Calculated properties

cubic potassium metaantimonate in Fd-3m | r²SCAN+rVV10 | unit cell volume 1148 Å³ | number of atoms in the cell 80 | volume per atom 14.35 Å³
tetragonal strontium lanthanum fluoride SrLaF5 in I41md | r²SCAN | conventional cell volume (Z = 4) 389.5 Å³ | volume per atom 13.91 Å³
Cs2AgBiBr6 in Fm-3m | vdW-DF2 | unit cell volume 1596 Å³ | number of formula units Z 4
monoclinic ZrHfSi4C6 in Cm | r²SCAN | unit cell volume 289.6 Å³ | number of formula units Z 2
cubic yttrium monophosphide in Fm-3m | GGA-PBE | unit cell volume 181.9 Å³ | number of formula units Z 4
In3AlAs2P2 in Pmc21 | r²SCAN+rVV10 | cell volume V (16 atoms) 404.6 Å³
BiMnO3 in C2/c | vdW-DF-cx | unit cell volume (40 atoms) 478.8 Å³
monoclinic scandium indium aluminum oxide ScInAl2O6 in Cm | AM05 | unit cell volume (20 atoms) 232.3 Å³ | volume per atom 11.61 Å³
cubic lanthanum scandium oxide La3ScO in Pm-3m | MACE-MPA-0 (machine-learned potential) | volume of the unit cell 133.6 Å³ | number of atoms in the cell 5
orthorhombic scandium cobalt boride ScCoB2 in Pnma | GGA-PBE | volume of the conventional unit cell (16 atoms) 162.2 Å³ | volume per atom 10.14 Å³
monoclinic HfSbPS6 in P21/c | r²SCAN+rVV10 | volume of the conventional unit cell 898.9 Å³ | number of atoms in the cell 36 | volume per atom 24.97 Å³
monoclinic PtIrRaSe2O4 in C2 | r²SCAN | unit cell volume 346.9 Å³ | number of atoms in the cell 18 | volume per atom 19.27 Å³
hexagonal tungsten titanium oxide W2TiO6 in P-6m2 | r²SCAN+rVV10 | conventional cell volume (9 atoms) 104.2 Å³
rhombohedral sodium platinum iodide Na2PtI6 in R-3 | r²SCAN+D3(BJ) | unit-cell volume (hexagonal axes) 939.6 Å³ | number of formula units Z 3 | volume per atom 34.80 Å³
tetragonal Ru2LaAsP in I4mm | r²SCAN | unit cell volume 183.9 Å³ | number of formula units Z 2 | volume per atom 18.39 Å³
orthorhombic manganese monoboride in Cmcm | r²SCAN | unit cell volume (Z = 4) 66.72 Å³
cubic YBa2AsO6 in Fm-3m | r²SCAN | volume of the unit cell (40 atoms) 550.8 Å³
rhombohedral NbCu4 intermetallic in R-3m | PET-OMat-S (machine-learned potential) | conventional cell volume (hexagonal axes, Z = 3) 202.1 Å³
orthorhombic titanium orthosilicate in Cmmm | GGA-PBEsol | volume of the conventional unit cell (12 atoms) 109.3 Å³
tetragonal zirconium aluminum germanide Zr4AlGe in I422 | r²SCAN+SOC | volume of the unit cell 245.4 Å³ | number of atoms in the cell 12 | volume per atom 20.45 Å³
rhombohedral BFO in R3c | r²SCAN | unit cell volume (hexagonal axes) 373.4 Å³ | number of formula units Z 6
TaNb4S4 in R3m | r²SCAN | conventional cell volume (hexagonal axes, 27 atoms) 430.4 Å³ | volume per atom 15.94 Å³
Cu3Ti3O8 in R-3m | r²SCAN | cell volume (hexagonal axes) 514.1 Å³ | number of formula units Z 3 | volume per atom 12.24 Å³
orthorhombic tritin tetroxide in Pbam | r²SCAN | unit cell volume 229.3 Å³ | number of formula units Z 2
SbS in P-3m1 | optPBE-vdW | volume of the unit cell 321.6 Å³ | number of atoms in the cell 12
alpha-KHF2 in I4/mcm | B3LYP | unit-cell volume 224.6 Å³ | number of formula units Z 4 | volume per atom 14.04 Å³
rhombohedral CuGePS in R3m | WC | conventional cell volume (hexagonal axes) 225.7 Å³ | number of formula units Z 3
trigonal palladium platinum selenide PdPtSe2 in P-3m1 | GGA-PBEsol | unit-cell volume (Z = 1) 72.57 Å³
Cs2Zr4O9 in R-3m | r²SCAN+rVV10 | unit-cell volume (hexagonal axes) 802.3 Å³ | number of formula units Z 3
monoclinic GaInAt6 in C2 | rVV10 | volume of the conventional unit cell 663.7 Å³ | number of formula units Z 2
Pt in Fm-3m | r²SCAN | cell volume 61.32 Å³ | number of atoms in the cell 4 | volume per atom 15.33 Å³
tetragonal ZnInGa intermetallic in P4/nmm | r²SCAN-L | volume of the conventional unit cell (6 atoms) 119.5 Å³